Computed values

Ga3P2As in P3m1 was studied in DFT (PBEsol), where its calculated bandgap equals 1.19 eV.
TaVAl6 in Cmmm, No. 65 was studied in DFT (PBEsol), where its calculated bandgap equals 0.00 eV.
LiNbMoO6 in R3, No. 146 was studied in DD-r2SCANH with spin-orbit coupling, where its calculated bandgap equals 4.57 eV.
Within PBEsol+D3, half-Heusler LiInSi (remark: doubtful: the gap is so narrow that the bands may be crossed or inverted) is found to have a calculated bandgap of 0.11 eV.
Pt2SBr2 in Pmmm, No. 47 was studied in hybrid DFT (HSE06), where its calculated bandgap equals 1.31 eV.
Within hybrid DFT (HSE06), Li2SrMgF6 in P1 is found to have a calculated bandgap of 9.04 eV.
Within hybrid DFT (HSE06), NaHoS2 in R-3m, No. 166 (remark: 4f levels left out) is found to have a calculated bandgap of 3.14 eV.
Within hybrid DFT (HSE06), TlScSe2 in R-3m, No. 166 is found to have a calculated bandgap of 1.02 eV.